Crystal & Space group & Theory & Spontaneous magnetization [T] & Degree of spin polarisation at the Fermi energy [%] \\
\hline
tetragonal Ti2CrRh & P4/mmm & r2SCAN meta-GGA & 0.18 & -60 \\